Sc6Sn2O in P-3m1
functional: r²SCAN
vibrational free energy (50 K): 35 meV/atom
vibrational free energy (100 K): 32 meV/atom
vibrational free energy (200 K): 16 meV/atom
vibrational free energy (298 K): -11 meV/atom
vibrational free energy (600 K): -135 meV/atom
vibrational free energy (1000 K): -359 meV/atom

Pt3Au5 in R-3m
functional: HSE06
formation energy: 0.02 eV/atom

Bi3Sb2Te in P-3m1
functional: PET-OMat-S (machine-learned potential)
remark: doubtful: it relaxed to a cell whose proportions differ from the given one's by over 8%
lowest optical phonon at the zone centre (negative if imaginary): -36.71 cm⁻¹

Mg7Zr2 in P-31m
functional: r²SCAN
magnetisation: 0.14 T
spin polarisation at Fermi level: 9 %

Li2BaSnTe4 in I-42m
functional: LDA
volume: 31.1 Å³/atom

PdCoO2(01-15)/Ru2Si(100) interface
functional: r2SCAN+rVV10
work of separation: 3.91 J/m²
shortest distance across: 1.99 Å
contact potential: -0.258 eV

In2Al2BAs2P3 in Cm
functional: PBEsol
formation energy: -0.21 eV/atom

MgMnRuGa in F-43m, 99Ru nuclear gamma resonance (NGR) spectrum
functional: r²SCAN
isomer shift against Ru metal (Ru): -0.44 mm/s
quadrupole coupling (Ru): -0.03 mm/s
field gradient Vzz (Ru): -0.33 ×10²¹ V/m²
field gradient's asymmetry (Ru): 0.00

Y3Zn2Ga7 in Cmmm
functional: r²SCAN
states at the Fermi level: 0.37 per eV per atom

TlErS2(0001) deposited on hexagonal MoTe2(0001)
functional: r2SCAN+rVV10 with HSE06 band edges
remark: 4f levels left out
valence offset (film less substrate): 0.844 eV
conduction offset (film less substrate): 1.45 eV

Pd3ZnAl2 in P4/mmm
functional: r²SCAN
permittivity at 633 nm (ε1): -9.3
permittivity at 633 nm (ε2): 3.1

BiCu2VO6 in P-1
functional: r²SCAN
shear modulus: 36.2 GPa
Young's modulus: 96.2 GPa
Poisson ratio: 0.33
density: 6.30 g/cm³
hydrostatic bulk modulus: 88.3 GPa
universal anisotropy index: 0.87

InGaZnO4 in R3m, neutral N at an interstitial site (N_i), calculated in a cell of 28 atoms
functional: vdW-DF-C09
net spin moment of the cell: 1.015 μB
largest spin moment on one atom: 0.637 μB

PtNi5Al6 in Cmmm
functional: MGGAC
density of states within about 0.4 eV of the Fermi level: 0.414 states/eV per atom

FePt6Cu in P4/mmm
functional: r²SCAN
volume: 14.5 Å³/atom

Ni2In-type Fe2Ge
functional: PBEsol+SOC
magnetic moment: 1.14 μB/atom

C14H16B2F4N4 in P21/c
functional: r2SCAN+rVV10
electron mass (at 3° from c): 0.98 m_e
electron mass (along b): 12 m_e
electron mass (at 3° from the normal to the bc plane): 15 m_e

(221) Fe4Ni3 surface in P-1
functional: r²SCAN
adsorption energy of whole H2O in r2SCAN: -0.55 eV

C4H6ClLiN2 in Pca2_1, holes
functional: r2SCAN with spin–orbit coupling
Seebeck coefficient at 300 K (doping 1e+18 per cm³): 714 μV/K
Seebeck coefficient at 300 K (doping 1e+19 per cm³): 516 μV/K
Seebeck coefficient at 300 K (doping 1e+20 per cm³): 316 μV/K
Seebeck coefficient at 300 K (doping 1e+21 per cm³): 109 μV/K

Sc4Pt2Ag in R-3m
functional: r²SCAN
remark: metallic, and in good metals electrons carry most of the heat
bulk over shear modulus: 3.49
longitudinal sound speed: 4.34 km/s
transverse sound speed: 1.98 km/s
mean sound speed: 2.23 km/s
Debye temperature: 244 K
minimum lattice thermal conductivity: 0.63 W/(m K)

InGaN2(100) [wurtzite (11-20)]/ZnAl2O4(100) interface
functional: r2SCAN+rVV10
work of separation: 3.12 J/m²
shortest distance across: 1.86 Å
interface dipole: -0.836 eV

Hg3PuSe2Cl6 in C2/m
functional: r2SCAN+rVV10
energy above hull: 61 meV/atom
cohesive energy: 2.79 eV/atom
density: 5.96 g/cm³
formation energy with spin-orbit coupling: -1.199 eV/atom

orthorhombic LaRhO3
functional: r²SCAN
mean longitudinal polar phonon: 42 meV

double perovskite Sr2ScTaO6 in P2_1/c, La dopant on a Sr site (La_Sr)
functional: HSE06
remark: further charges may be stable
transition level above valence band (+1/0): 5.09 eV
transition level below conduction band (+1/0): 0.00 eV

glassy Zr71Hf21P8
functional: r²SCAN
remark: a learned potential made the glass
density: 7.848 g/cm³
mean coordination: 12.033
mean bond length: 3.152 Å
formation energy: -0.139 eV/atom

CaLaPTe in R3m
functional: r2SCAN+rVV10
computed least direct gap: 1.67 eV
computed band gap with spin-orbit coupling: 0.92 eV

La2BeO4 in P-6m2
functional: r2SCAN+rVV10
density: 5.56 g/cm³
energy above competing phases: 278 meV/atom
cohesive energy: 6.65 eV/atom

CrFe4Pd15 in P4/mmm
functional: r²SCAN
magnetic moment: 0.72 μB/atom

Ba3Sr2CaTe6 in C2/m, holes
functional: r2SCAN with spin–orbit coupling
Seebeck coefficient at 600 K (doping 1e+18 per cm³): 565 μV/K
Seebeck coefficient at 600 K (doping 1e+19 per cm³): 368 μV/K
Seebeck coefficient at 600 K (doping 1e+20 per cm³): 184 μV/K
Seebeck coefficient at 600 K (doping 1e+21 per cm³): 56 μV/K

Sn3S4Se2, isolated sheet, in-plane strain: +1.5%, biaxial
functional: PBEsol+D3
remark: doubtful
electron effective mass: 0.36 m_e

TcIBr3 in Cc
functional: r2SCAN+rVV10
electron density of states mass: 7.0 m_e
effective density of conduction states at 300 K: 4.6e+20 per cm³
distance to the next conduction band of its spin: 0.00 eV
hole mass: 5.2 m_e
hole density of states mass: 6.9 m_e
effective density of valence states at 300 K: 4.5e+20 per cm³

S65Sb21Te14 glass
functional: r2SCAN+rVV10
remark: a learned potential made the glass
harmonic heat capacity (100 K): 0.241 J/(g K)
harmonic heat capacity (150 K): 0.296 J/(g K)
harmonic heat capacity (200 K): 0.328 J/(g K)
harmonic heat capacity (250 K): 0.346 J/(g K)
harmonic heat capacity (300 K): 0.357 J/(g K)
harmonic heat capacity (400 K): 0.370 J/(g K)